cesium iodide (CsI) (Fm-3m, no. 225) was studied in DFT-LDA (remark: doubtful), where its mean Grüneisen parameter at 300 K equals 1.484. Measurements on CsI (Pm-3m) find a Grüneisen parameter of 2 (expansion).